Simulation summary

trigonal Ni2Al2Si (11-20) surface (P3m1) | r2SCAN (remark: on (11−20), nearest to Ni) | energy barrier for dissociating gaseous H2 on the surface (r²SCAN) 0.09 eV | DFT-r2SCAN reaction barrier for H2 dissociation from the adsorbed molecular precursor 0.01 eV | energy of dissociatively adsorbed H2 with adjacent fragments, using the r²SCAN functional -0.74 eV